Q: What does r2SCAN, with a whole hole give for CaMn4O8 [P21/c] (element: O, hole: whole)?
A: The position of the first maximum in the first derivative of the full-core-hole O K-edge XAS spectrum is 529.6 eV, the O K-edge first-peak energy with a full core hole is 530.4 eV, the O K-edge XANES first-peak cross section (full core hole) is 0.905 Mb and the energy of the strongest O K-edge peak (full core hole) is 542.6 eV.